DFT results

With r2SCAN meta-GGA, we obtain for BaMg₂Sb₂ (C2/c) a unit cell volume (20 atoms) of 641.5 Å³.
With SevenNet-0 (machine-learned potential), we obtain for CaY2InN (P4/mmm) a unit cell volume (Z = 1) of 114.9 Å³.